DFT results

B-Nb2O5
functional: DFT (r2SCAN)
Frohlich binding (hole): 333 meV
Frohlich binding (electron): 203 meV

calcium titanium oxide (Ca2TiO4) [Pnma]
functional: DFT (r2SCAN)
Frohlich binding (hole): 372 meV
Frohlich binding (electron): 198 meV

LiBiF4 [I41/a]
functional: DFT (r2SCAN)
Frohlich binding (hole): 542 meV
Frohlich binding (electron): 334 meV

monoclinic Ga2S3 [Cc]
functional: DFT (r2SCAN)
Frohlich binding (hole): 70 meV
Frohlich binding (electron): 28 meV

magnesium molybdenum nitride (Mg3MoN4) [Pmn2_1]
functional: DFT (r2SCAN)
Frohlich binding (hole): 165 meV
Frohlich binding (electron): 201 meV

barium palladium sulfide (BaPd2S4) [P2_1/m]
functional: DFT (r2SCAN)
Frohlich binding (hole): 24 meV
Frohlich binding (electron): 20 meV